Crystal  Symmetry  System  Functional  (2+/+) level relative to the valence band maximum [eV]  (2+/+) level's depth below the conduction band minimum [eV]  (+/0) level relative to the valence band maximum [eV]  (+/0) level's depth below the conduction band minimum [eV]
Ba2Sn  Pnma  carbon at the tin position  r2SCAN with HSE06 band edges  0.12  0.25  0.15  0.22